First-principles data

Formula  Symmetry  System  Functional  Remark  Result
SiS2  P42/nmc  sheet, 1 layer  r²SCAN+D3(BJ)  -  cleavage energy 0.29 J/m2
intermetallic Al$_{2}$NbRu$_{3}$  P4/mmm, No. 123  -  vdW-DF-cx  doubtful: it includes the strain energy of another functional's geometry  energy of formation -0.57 eV/atom
lanthanum aluminum rhodium oxide (La$_{2}$AlRhO$_{6}$)  R-3, No. 148  -  HSE06 hybrid DFT  -  calculated least direct gap 3.51 eV
indium tantalum selenide (InTaSe$_{2}$)  P-6m2, No. 187  -  r²SCAN+rVV10, for the best-conducting or the mean polarisation  -  energy of the lowest plasmon for the best-conducting or the mean polarisation 8.78 eV
manganese technetium bromide (MnTcBr$_{6}$)  P312, No. 149  -  r²SCAN+U  -  largest atomic moment 4.54 μB; magnetisation 0.11 T; lead of parallel spins over the best other order -38.3 meV per magnetic atom
lithium orthoniobate  P-43m, No. 215  -  HSE06 hybrid DFT  -  calculated band gap 7.14 eV
20 µm of 2H-AlGaN2, doped to 2.4e16 cm⁻³  -  -  VASP (PBE)  -  breakdown voltage 1220 V; peak field at breakdown 3.49 MV/cm; log10 of the tunnelling current at breakdown -3.83 A/cm²; holes' ionisation threshold 4.01 eV
LaFeSiO$_{5}$  C2/c, No. 15  -  r²SCAN+U  -  energy of formation -2.97 eV/atom